Calculated properties

We ran PBE on LuZrHgGa2 (Pmc21) and found that its net magnetic moment is 0.00 μB per formula unit.
When Ta2WSn (P42/mmc) is calculated with r²SCAN, the net magnetic moment is 0.00 μB per formula unit.
We ran rev-vdW-DF2 on Bi4Te2S (R-3m) and found that its net magnetic moment is 0.00 μB per formula unit.
When Fr$_{2}$AgInF$_{6}$ (#225) is calculated with r2SCANh, the net magnetic moment is 0.00 μB per formula unit.
We ran r²SCAN on LiV2N3 (C2/m) (remark: the magnetic order is undecided) and found that its net magnetic moment is 0.44 μB per formula unit.
When pyrochlore Cd$_{2}$Sb$_{2}$O$_{7}$ is calculated with r²SCAN, the net magnetic moment is 0.00 μB per formula unit.
We ran r2SCAN+rVV10 on Ba$_{2}$P (#164) and found that its net magnetic moment is 0.00 μB per formula unit.
When LiMn2HgF7 (Imma) is calculated with r²SCAN, the net magnetic moment is 0.00 μB per formula unit.